{"formula": "Ti5VRh6", "sg": "Immm", "xc": "DFT (LDA)", "unit cell volume (Z = 2) [Å³]": 332.2}
{"formula": "InCoF4", "sg": "P-43m", "xc": "CHGNet 0.3.0 (machine-learned potential)", "unit cell volume [Å³]": 106.4, "number of atoms in the cell": 6}
{"formula": "Co2Ru2Ni3", "sg": "R3m", "xc": "SevenNet-l3i5 (machine-learned potential)", "unit cell volume (hexagonal axes, 21 atoms) [Å³]": 251.8, "volume per atom [Å³]": 11.99}
{"formula": "RbSbO3", "sg": "I41md", "xc": "DFT-r2SCAN", "unit cell volume [Å³]": 599.2, "number of formula units Z": 8}
{"formula": "BaSr2Nb4O8Te", "sg": "P21/m", "xc": "DFT-PBEsol", "unit cell volume (32 atoms) [Å³]": 503.0}
{"formula": "EuNdTbO4", "sg": "Pnma", "xc": "PBE+U", "unit cell volume (Z = 4) [Å³]": 435.1}
{"formula": "HgZnTeSe", "sg": "R3m", "xc": "PBE+D3(BJ)", "unit cell volume (hexagonal axes) [Å³]": 343.3, "number of formula units Z": 3}
{"formula": "Y3CoGa3Si2", "sg": "P-62m", "xc": "DFT-r2SCAN", "unit cell volume (Z = 1) [Å³]": 167.5, "volume per atom [Å³]": 18.61}
{"formula": "BaSrAu4Ag2Zn4", "sg": "C2/m", "xc": "DFT-HSE06", "unit cell volume [Å³]": 525.4, "number of formula units Z": 2}
{"formula": "MgSi2B12", "sg": "Pbam", "xc": "HSEsol", "unit cell volume (60 atoms) [Å³]": 555.6, "volume per atom [Å³]": 9.260}
{"formula": "CsKMgPb", "sg": "Ama2", "xc": "PET-MAD-S 1.6 (machine-learned potential)", "unit cell volume (Z = 4) [Å³]": 740.5}
{"formula": "BaCuSF", "sg": "P4/nmm", "xc": "r2SCAN+rVV10", "unit cell volume [Å³]": 149.4, "number of formula units Z": 2}
{"formula": "ZrWSSe3", "sg": "P3m1", "xc": "rVV10", "unit cell volume [Å³]": 136.9, "number of formula units Z": 1}
{"formula": "CaCoO2", "sg": "P4/mmm", "xc": "MACE-MPA-0 (machine-learned potential)", "unit cell volume (Z = 1) [Å³]": 49.26}
{"formula": "LaGaSn", "sg": "Cc", "xc": "DFT-r2SCAN", "unit cell volume [Å³]": 322.3, "number of formula units Z": 4}
{"formula": "Sr2ZrPbO6", "sg": "P4/mmm", "xc": "DFT-r2SCAN", "unit cell volume (Z = 1) [Å³]": 146.5}
{"formula": "TiNb2C3", "sg": "P-3m1", "xc": "DFT-r2SCAN", "unit cell volume (6 atoms) [Å³]": 65.40}
{"formula": "La3LuO4Bi4S8", "sg": "I4mm", "xc": "rev-vdW-DF2", "unit cell volume (Z = 2) [Å³]": 896.6}
{"formula": "Heusler Ni2MnSn", "xc": "PBE0", "unit cell volume [Å³]": 221.6, "number of formula units Z": 4, "volume per atom [Å³]": 13.85}
{"formula": "PtPd2CoSi4", "sg": "Pm", "xc": "DFT-PBEsol", "unit cell volume [Å³]": 110.5, "number of atoms in the cell": 8}
{"formula": "CdAl2Se4", "sg": "Fd-3m", "xc": "DFT (LDA)", "unit cell volume [Å³]": 1238, "number of formula units Z": 8}
{"formula": "Y9Sc2InN12", "sg": "C2/m", "xc": "DFT-PBE", "unit cell volume (48 atoms) [Å³]": 675.2}
{"formula": "EuPdIn2", "sg": "Cmcm", "xc": "DFT-r2SCAN", "unit cell volume (Z = 4) [Å³]": 377.0, "volume per atom [Å³]": 23.56}
{"formula": "CdGa2Se2", "sg": "R-3m", "xc": "DFT-PBEsol", "unit cell volume (hexagonal axes) [Å³]": 390.2, "number of formula units Z": 3}